Calculated properties

- orthorhombic perovskite LaGaO3: vdW-DF2 lattice constant a 5.713 angstrom, cell length b 8.038 angstrom, cell length c 5.668 angstrom [experiment: a = 3.875 Å (perovskite, on the paper's own axes)]
- Cd4STe3 in R3m, rhombohedral: r²SCAN lattice constant a 4.517 angstrom, cell length c 44.32 angstrom, density ρ 5.500 g cm⁻³, mean distance to the closest neighbouring atom 2.725 angstrom